Computed values

## ScHfCu2 (Fm-3m)
r2SCAN meta-GGA results
unit cell volume: 268.8 Å³
number of atoms in the cell: 16
volume per atom: 16.80 Å³

## CoZnSiO4 (Imma)
DFT (PBEsol) results
unit cell volume (Z = 4): 272.1 Å³

## Li21Pd16H21 (I4/mmm)
r2SCAN meta-GGA results
unit cell volume (Z = 2): 1126 Å³
volume per atom: 9.710 Å³

## Be2HgZnS4 (P3m1)
HSE06 hybrid DFT results
unit cell volume: 146.3 Å³
number of formula units Z: 1

## Ba4SrFeW2O12 (C2/m)
r2SCAN+U results
unit cell volume (40 atoms): 593.2 Å³
volume per atom: 14.83 Å³

## YCdAsO (P4/nmm)
DFT (PBEsol) results
unit cell volume (8 atoms): 147.2 Å³
volume per atom: 18.40 Å³

## Ba3La3ScTe8 (R-3m)
r2SCAN+rVV10 results
unit cell volume (hexagonal axes, Z = 3): 1757 Å³

## B8 aluminum phosphide
DFT (PBEsol) results
unit cell volume: 63.59 Å³
number of atoms in the cell: 4
volume per atom: 15.90 Å³